We ran r²SCAN+rVV10 on NbCoP₂ [P3̄m1, No. 164] and found that its ρ_calc is 6.48 g/cm3, its cohesive energy (E_coh) is 5.51 eV/atom and its density of states at the Fermi energy is 0.555 per eV per atom.
We ran DFT (r2SCAN) on Al₃BN₂As₂ [P3m1, No. 156] and found that its V/N is 14.0 Å³/atom.